DFT results

At the r2SCAN+rVV10 level, K2AgSbS4 in Pnn2 shows a shear modulus of 13.1 GPa, a Young's modulus of 33.7 GPa, a Poisson ratio of 0.28, a density of 3.44 g/cm³, a hydrostatic bulk modulus of 25.6 GPa and a universal anisotropy index of 0.18.
At the r²SCAN level, C8 Re3 U5 in P4/mbm, #127 shows an electrons per atom (filled shells, U 6d) of 2.6, an electrons per atom (filled shells, U 5f) of 2.8, a band centre from the Fermi level (filled shells, U 5f) of -1.14 eV, an electrons per atom (filled shells, Re 5d) of 5.4, a band centre from the Fermi level (filled shells, Re 5d) of -3.72 eV and an electrons per atom (filled shells, C 2p) of 3.0.